First-principles data

[DFT-r2SCAN] ordered Fe2Al0.5Ga0.5O4 [F-43m, no. 216]: cell volume (56 atoms) = 576.0 Å³
[DFT-PBE] Dy2PrFe6Ni3 [R-3m, no. 166]: volume of the conventional unit cell (hexagonal axes) = 554.0 Å³, number of formula units Z = 3
[rMS-RPBEl] Nb3Ga4 [Immm, no. 71]: unit cell volume = 228.9 Å³, number of formula units Z = 2
[r2SCAN+U] 9R-BaMnO3 [R-3m, no. 166]: conventional cell volume (hexagonal axes, Z = 9) = 584.1 Å³, volume per atom = 12.98 Å³
[WC] cristobalite-like BPO4: unit cell volume = 128.9 Å³, number of atoms in the cell = 12
[r2SCAN+rVV10] Zn2SnSiSbP3 [P1, no. 1]: unit cell volume = 179.2 Å³, number of formula units Z = 1
[DFT-r2SCAN] HfTi3C4 [R-3m]: unit cell volume (hexagonal axes, 24 atoms) = 257.8 Å³, volume per atom = 10.74 Å³
[DFT-r2SCAN] ordered Cd0.8Hg0.2S0.8Te0.2 [Cm, no. 8]: unit-cell volume = 543.8 Å³, number of atoms in the cell = 20, volume per atom = 27.19 Å³
[r2SCAN0] Sr8Zr7RuO24 [P-1, no. 2]: unit cell volume (Z = 1) = 538.8 Å³
[PBE+D3(BJ)] AgCu2In [Pm, no. 6]: conventional cell volume = 122.3 Å³, number of formula units Z = 2
[PET-MAD-S 1.6 (machine-learned potential)] Mo7Ir [Pm-3, no. 200]: volume of the unit cell (Z = 1) = 124.4 Å³, volume per atom = 15.54 Å³
[SevenNet-0 (machine-learned potential)] Ba4Bi3 [I-43d, no. 220]: unit cell volume (Z = 4) = 1247 Å³